DFT results

| Crystal | Space group | Theory | Remark | Result |
|---|---|---|---|---|
| As2 Sr1 | P2_1/c | r²SCAN+rVV10 | - | cell volume (18 atoms) 489.4 Å³ |
| Fe5 Li2 S8 | P1 | r2SCAN | - | unit cell volume 306.1 Å³; number of atoms in the cell 15 |
| F1 Sc1 Se1 | P6_3mc | PET-MAD-S 1.6 (machine-learned potential) | - | unit cell volume 106.4 Å³; number of atoms in the cell 6; volume per atom 17.73 Å³ |
| C10H8BI2N2 | P-1 | rVV10 | - | volume of the unit cell (46 atoms) 582.9 Å³ |
| Cu4 O4 Ta1 | P2_1/c | r2SCAN | - | volume of the unit cell (36 atoms) 453.2 Å³; volume per atom 12.59 Å³ |
| As1 Co4 Eu2 P3 | Amm2 | PBEsol | - | cell volume V (20 atoms) 290.5 Å³ |
| Ge1 Pt1 Te1 | Pmn2_1 | HSE06 | - | volume of the unit cell 127.8 Å³; number of atoms in the cell 6; volume per atom 21.31 Å³ |
| In2 Se4 Te4 Zn5 | C2 | PET-OMAD-S+D3(BJ) (machine-learned potential) | - | unit-cell volume (Z = 2) 783.9 Å³ |
| Au1 Pd1 | I4_1/amd | r2SCAN | - | cell volume V (Z = 4) 129.4 Å³; volume per atom 16.18 Å³ |
| Ga3 Nb1 Ti4 | I4/mmm | PBEsol | - | cell volume V (16 atoms) 249.2 Å³ |
| Ir1 Ni2 Zn8 | C2/m | r2SCAN | - | volume of the unit cell (Z = 2) 285.1 Å³ |
| Ni2 P2 Sr1 | I4/mmm | r²SCAN+rVV10 | - | conventional cell volume (Z = 2) 165.4 Å³ |
| C2 La1 Ta1 | R-3m | HSE06 | - | unit cell volume (hexagonal axes) 173.8 Å³; number of atoms in the cell 12; volume per atom 14.48 Å³ |
| Mn1 Ni6 Pt1 | P4/mmm | MACE-MPA-0 (machine-learned potential) | - | unit cell volume 94.53 Å³; number of atoms in the cell 8 |
| Ge1 Li4 Sn1 Zn2 | P-4m2 | r2SCAN | - | volume of the conventional unit cell (8 atoms) 124.4 Å³ |
| As1 Co1 O1 Sm1 | P4/nmm | r2SCAN | - | unit cell volume 128.2 Å³; number of formula units Z 2 |
| In2 O7 Ti2 | C2/m | PBEsol | - | conventional cell volume 299.4 Å³; number of formula units Z 2; volume per atom 13.61 Å³ |
| strontium hexaferrite (SrM) | - | r²SCAN+rVV10 | - | unit cell volume (Z = 2) 677.1 Å³ |
| Cs2SnCl6 | I4/mmm | PET-OMat-S (machine-learned potential) | - | cell volume 622.5 Å³; number of formula units Z 2 |
| Fe1 In2 Pd1 Ti2 Zn2 | P-4m2 | PET-OMat-S (machine-learned potential) | - | volume of the unit cell 128.9 Å³; number of formula units Z 1 |
| O12 P4 Sn1 | Pbcn | r2SCAN | - | volume of the unit cell 956.1 Å³; number of formula units Z 4 |
| Co3 Pu1 | R-3m | PBEsol | doubtful | volume of the unit cell (hexagonal axes, Z = 9) 479.8 Å³ |
| Pt1 Te1 | P6_3/mmc | PET-OMat-S (machine-learned potential) | - | cell volume V (4 atoms) 88.96 Å³; volume per atom 22.24 Å³ |
| Ag7 Al1 Pd1 | Imm2 | r2SCAN | - | conventional cell volume 301.1 Å³; number of atoms in the cell 18 |